DFT results

r²SCAN+D3 run on Ga–Ge–As–Te glass (7 at.% Ga, 10 at.% Ge, 42 at.% As and 41 at.% Te) (remark: a learned potential made the glass) finished: E_form = 0.040 eV atom⁻¹
HSE06+SOC run on AlP0.5625Sb0.4375/InP on InP(001) finished: barrier height for holes going from AlP0.5625Sb0.4375 to InP = 0.333 eV, theoretical bandgap of AlP0.5625Sb0.4375 = 1.300 eV, theoretical bandgap of InP = 1.384 eV
HSE06 run on ZnGeO3 [Pnma] finished: ε_inf = 4.13, refr. index = 2.03, Δn = 0.009, normal-incidence reflectance below the band gap = 0.116, electronic polarizability = 5.65 Å³ per formula unit
r²SCAN+U run on orthorhombic BiNiB3O7 [Aem2] finished: average on-site IFC (Bi) = 199 N/m, average on-site IFC (Ni) = 249 N/m, average on-site IFC (B) = 470 N/m, average on-site IFC (O) = 352 N/m